DFT results

[hybrid DFT (HSE06)] Ag2CdGeTe4 [I-42m], -4.5% uniaxial strain along [100], other dimensions held: computed smallest direct gap = 0.550 eV
[r2SCAN+rVV10] MgTi2O5 [Cmcm]: computed smallest direct gap = 3.196 eV; vs lab value: band gap = 3.4 eV (pseudobrookite)